First-principles data

r2SCAN meta-GGA run on magnesium scandium zirconium nitride MgScZr2N (space group P4/mmm) finished: c-axis resistivity scaling figure of merit (ρ_0λ) = 15.84 10⁻¹⁶ Ω m²
r2SCAN meta-GGA run on titanium indium silicide Ti3InSi2 (space group P4/mmm), in the Ti3InAl2 lattice finished: c-axis resistivity scaling figure of merit (ρ_0λ) = 32.79 10⁻¹⁶ Ω m²